r²SCAN run on KYB12 (No. 225) finished: electron occupation of the 3p subshell per potassium atom = 6.0, occupied K 3p band centre relative to E_F = -13.32 eV, electron occupation of the 4d subshell per yttrium atom = 1.3, occupied Y 4d band centre relative to E_F = -4.26 eV, electron occupation of the 2p subshell per boron atom = 2.5, occupied B 2p band centre relative to E_F = -4.42 eV
r2SCAN with spin–orbit coupling run on Y2CdF8 (C2/m) finished: spin-splitting energy ΔE (VB) = 0.00 meV, valence-band spin-splitting strength α_v = 0.00 eV Å, conduction-band spin splitting = 0.00 meV, spin-splitting coefficient α_CB = 0.00 eV Å
PET-OMat-S (machine-learned potential) run on LiTaTe2 (No. 194) (remark: without LO-TO splitting) finished: highest-frequency Γ mode without LO–TO splitting = 275 cm^-1
r²SCAN run on La2CoNi (No. 38) finished: worst-axis resistivity scaling figure of merit ρ_0 × λ = 75.5 ×10⁻¹⁶ Ω m²
r²SCAN run on Zr2Cu2In (No. 136) (remark: the magnetic order is undecided) finished: maximum atomic magnetic moment μ_max = 0.22 μ_B, magnetization = 0.10 T, absolute value of the spin polarization at E_F = 10 %, ferromagnetic stabilization energy relative to the lowest competing magnetic order = 3 meV per magnetic atom
rev-vdW-DF2 run on Bi2Sb2C3H6Te5Cl2 (P1) finished: mean atomic volume = 22.5 Å^3/atom
r2SCAN with spin–orbit coupling run on Sr2Cu2S3 (No. 12), p-type conduction (remark: The undoped crystal's own electrons and holes change the coefficient by 10 μV/K or more up to 10¹⁸ per cm³ at 900 K, and the second set's often at heavier doping and lower temperature too. Those values hang on the gap, and on giving electrons and holes the same relaxation time. r2SCAN usually makes a gap too narrow. HSE06 gives these bands a gap of 1.84 eV) finished: thermopower S with 1e+18 carriers/cm³ at room temperature = 601 μV/K, thermopower S with 1e+19 carriers/cm³ at room temperature = 405 μV/K, thermopower S with 1e+20 carriers/cm³ at room temperature = 221 μV/K, thermopower S with 1e+21 carriers/cm³ at room temperature = 89 μV/K
HSE06 run on KBaYSi2O7 (No. 14) finished: calculated E_g (direct) = 6.49 eV, calculated band gap including spin-orbit coupling = 6.49 eV
HISS run on LiCoNiGe (No. 216) finished: mean density of states in a window of roughly ±0.4 eV centred on E_F = 0.291 states/eV per atom, ΔH_mix relative to LiCo2Ge (Fm-3m) and LiNi2Ge (Fm-3m) = 7.353 meV per atom
r2SCAN+rVV10 run on K2Cu2USe4 (No. 12) finished: abs(C_Q) for Cu = 6.78 MHz, highest NQR transition frequency for Cu = 3.80 MHz
r2SCAN+rVV10 run on KPrTe2(10-14) [R-3m]/magnesium germanium arsenide (110) [I-42d] interface finished: work of separation per unit area = 0.51 J/m², minimum interfacial distance = 2.65 Å, interfacial dipole energy = -0.63 eV
r2SCAN+rVV10 run on LaAgGeTe3 (No. 11) finished: formation energy = -0.79 eV/atom
AM05 run on ScAlSi2 (No. 164) finished: calculated energy band gap = 0.00 eV
LDA run on CBiO3 (R-3m) finished: lowest optical phonon frequency at Γ (imaginary shown as negative) = 45.29 cm^-1
r²SCAN run on Pd12SnBi3 (No. 123) finished: reflectance at 450 nm = 65 %, reflectance at 550 nm = 65 %, reflectance at 633 nm = 67 %, reflectance at 650 nm = 67 %
r2SCAN+U run on Al3VO6 (No. 148) finished: formation energy = -3.16 eV/atom
r²SCAN run on ordered YSn0.5Ge0.5 (No. 12), m/n superlattice, m = 4, n = 4 finished: avg. distance from Sn to its 9 NNs = 3.128 Å, avg. distance from Ge to its 9 NNs = 3.015 Å
r²SCAN run on LaYNi2Ge2 (No. 164) finished: NN Ni–Ge separation = 2.37 Å, NN Y–Ni separation = 3.03 Å, NN La–Ge separation = 3.21 Å
r²SCAN run on YAu2O4 (C2/c) finished: calculated energy band gap = 0.71 eV
r²SCAN run on CaCTeO5 (No. 61), (011) surface plane, terminated by Ca over CaTeO, from the bulk band edges finished: surface electron affinity χ = 1.26 eV
r²SCAN run on Tm5NiPb3 (No. 193) finished: absorptive part of the interband relative permittivity at 3 eV = 13, absorptive part of the interband relative permittivity at 5 eV = 8.7
r²SCAN run on Sc4Pd2CuAl (No. 166) finished: real relative permittivity (n² − k²) at 633 nm = -1.6, imaginary dielectric function ε_2(633 nm) = 8.7
r²SCAN run on beta-pyrochlore KOs2O6, 189Os nuclear gamma resonance (NGR) spectrum finished: Os isomer shift relative to a ¹⁸⁹Ir source = -0.43 mm/s
r2SCAN+rVV10 run on KOH·4H2O (No. 14), (11-1) surface plane, terminated by a half layer of O2H2 over 2 H finished: E_SS − E_V (filled surface states) = 0.67 eV, average surface stress (f_xx + f_yy)/2 (positive in tension) = 0.5 N/m